BiCaO6SbSr in P222
functional: HSE06
calculated minimum direct band gap: 3.81 eV
calculated Eg (with SOC): 2.79 eV
calculated min. direct gap (incl. SOC): 3.31 eV

TlSbF6 (thallium hexafluoroantimonate) in R-3m
functional: HSE06
calculated minimum direct band gap: 5.87 eV
calculated Eg (with SOC): 5.58 eV
calculated min. direct gap (incl. SOC): 5.82 eV

enargite-type copper thiophosphate
functional: HSE06
calculated minimum direct band gap: 2.35 eV

C12H12N4S2 in P2_1/c
functional: HSE06
calculated minimum direct band gap: 3.89 eV
calculated Eg (with SOC): 3.80 eV